Within r2SCAN+rVV10, orthorhombic Cs2Au2GeS4 (Fddd) is found to have an atomic volume of 28.6 Å3/atom.
Within r2SCAN+rVV10, monoclinic LiGdHg30Se8S24 (Cm) is found to have an atomic volume of 26.2 Å3/atom.
trigonal KBaBiI6 (P312) was studied in MACE-MPA-0 (machine-learned potential), where its atomic volume equals 53.3 Å3/atom.
cubic CsPN2 (Fd-3m) was studied in r²SCAN, where its atomic volume equals 13.8 Å3/atom.
cubic BaSrNb2O6 (Fm-3m) was studied in DFT-LDA, where its atomic volume equals 13.2 Å3/atom.
Within MACE-MPA-0 (machine-learned potential), monoclinic GaAlS2Se (Cm) is found to have an atomic volume of 23.8 Å3/atom.
triclinic LiPd72Si23 (P1) was studied in r²SCAN, where its atomic volume equals 14.5 Å3/atom.
trigonal LiGaSiF6 (P312) was studied in r²SCAN, where its atomic volume equals 13.4 Å3/atom.